First-principles data

Task: estimate the r2SCAN result for Ga₂AlP₂N (Imm2, orthorhombic).
Answer: volume of the conventional unit cell (12 atoms) 199.3 Å³

Task: estimate the PBEsol result for intermetallic SrZn₂ (Cmmm, orthorhombic).
Answer: volume of the conventional unit cell (6 atoms) 144.6 Å³

Task: estimate the PET-MAD-S 1.6 (machine-learned potential) result for BaB₂SiO₆ (R3̄, rhombohedral).
Answer: volume of the conventional unit cell (hexagonal axes, 30 atoms) 330.8 Å³

Q: What does rev-vdW-DF2 give for ThGeSe (I4/mmm)?
A: The volume of the conventional unit cell (12 atoms) is 288.1 Å³.

Task: estimate the r2SCAN result for Zr₃Bi₂N₂ (zirconium bismuth nitride) (R3̄m, rhombohedral).
Answer: volume of the conventional unit cell (hexagonal axes, 21 atoms) 406.8 Å³

Q: What does PBE+D3(BJ) give for β-BiI?
A: The volume of the conventional unit cell is 631.1 Å³ and the number of atoms in the cell is 16.

Q: What does r²SCAN+rVV10 give for KSbTeSe (Pm, monoclinic)?
A: The volume of the conventional unit cell (Z = 1) is 133.1 Å³.

Q: What does r²SCAN+rVV10 give for Pt2SbTe (R3m)?
A: The volume of the conventional unit cell (hexagonal axes, 12 atoms) is 269.4 Å³ and the volume per atom is 22.45 Å³.

Task: estimate the PBE result for intermetallic NiAl (R3̄m, rhombohedral).
Answer: volume of the conventional unit cell (hexagonal axes) 156.6 Å³ and number of formula units Z 6

Task: estimate the r2SCAN result for cubic InAs (F4̄3m, cubic).
Answer: volume of the conventional unit cell (8 atoms) 227.3 Å³ and volume per atom 28.41 Å³

Q: What does BEEF-vdW give for intermetallic Pt₂Co₅Ni₃ (P3m1, trigonal)?
A: The volume of the conventional unit cell (Z = 1) is 123.2 Å³.

Task: estimate the r²SCAN+rVV10 result for Bi₂(PO₄)Cl₃ (P2₁/m, monoclinic).
Answer: volume of the conventional unit cell 386.2 Å³ and number of atoms in the cell 20

Q: What does HSE06 give for intermetallic TaW₂Mo₅ (I4/mmm, tetragonal)?
A: The volume of the conventional unit cell is 252.6 Å³ and the number of atoms in the cell is 16.

Task: estimate the PET-OMat-S (machine-learned potential) result for HfPd₆Ge₆ (hafnium palladium germanide) (P6/mmm, hexagonal).
Answer: volume of the conventional unit cell 217.9 Å³ and number of formula units Z 1

Task: estimate the r²SCAN+rVV10 result for CoF₂ (cobalt fluoride) (P3̄m1, trigonal).
Answer: volume of the conventional unit cell 135.6 Å³, number of atoms in the cell 12 and volume per atom 11.30 Å³

Q: What does RPBE give for ordered CdS₀.₄Se₀.₄Te₀.₂ (R3m, rhombohedral)?
A: The volume of the conventional unit cell (hexagonal axes) is 934.2 Å³ and the number of atoms in the cell is 30.

Task: estimate the r2SCAN result for rutile (TiO₂).
Answer: volume of the conventional unit cell (Z = 2) 62.70 Å³

Q: What does r2SCAN give for V4Cu2CN (P-3m1)?
A: The volume of the conventional unit cell (Z = 1) is 89.64 Å³.

Task: estimate the PBE result for Sr2SCl2 (Ibam).
Answer: volume of the conventional unit cell (Z = 4) 678.9 Å³

Task: estimate the PBEsol result for intermetallic Ta₃Cu (Pm3̄n, cubic).
Answer: volume of the conventional unit cell 130.4 Å³ and number of atoms in the cell 8

Task: estimate the r2SCAN result for BaMgH₃F (Cmcm, orthorhombic).
Answer: volume of the conventional unit cell (Z = 4) 322.1 Å³

Q: What does HSE06 give for intermetallic Li₃Tl (Fm3̄m, cubic)?
A: The volume of the conventional unit cell is 293.3 Å³ and the number of formula units Z is 4.

Task: estimate the r2SCAN result for LaPdIn (P-62m).
Answer: volume of the conventional unit cell 217.6 Å³ and number of atoms in the cell 9

Q: What does r²SCAN+rVV10 give for Pt₃Se₄TeS (Cm, monoclinic)?
A: The volume of the conventional unit cell (18 atoms) is 383.6 Å³.

Q: What does r2SCAN give for intermetallic Pd₄InSn (Pmc2₁, orthorhombic)?
A: The volume of the conventional unit cell is 199.7 Å³ and the number of formula units Z is 2.

Task: estimate the r2SCAN result for Y2ScGaN (P4/mmm).
Answer: volume of the conventional unit cell (Z = 1) 98.78 Å³

Task: estimate the MS2 result for Cu₃AgI₄ (copper silver iodide) (P4̄3m, cubic).
Answer: volume of the conventional unit cell 229.5 Å³ and number of formula units Z 1

Q: What does r²SCAN+U give for Na₄Co₇O₁₄ (sodium cobalt oxide) (P6̄, hexagonal)?
A: The volume of the conventional unit cell is 527.0 Å³ and the number of atoms in the cell is 50.

Task: estimate the PET-OMat-S (machine-learned potential) result for CoNiGeSi (P21).
Answer: volume of the conventional unit cell 95.40 Å³ and number of formula units Z 2

Task: estimate the PBEsol result for intermetallic V₃Re (P4/mmm, tetragonal).
Answer: volume of the conventional unit cell 52.85 Å³ and number of atoms in the cell 4

Task: estimate the r2SCAN result for Rb₄OBr₂ (I4/mmm, tetragonal).
Answer: volume of the conventional unit cell 512.9 Å³, number of atoms in the cell 14 and volume per atom 36.63 Å³

Task: estimate the PBEsol result for 2H-AlP.
Answer: volume of the conventional unit cell 81.88 Å³ and number of atoms in the cell 4